Simulation summary

Formula	Functional	Unrelaxed W_sep [J m-2]	Height of the monolayer above the substrate surface [Å]	Contact work function [eV]
1L MoS₂ on a Mg(101̄0) electrode	r²SCAN+rVV10	0.649	2.36	3.77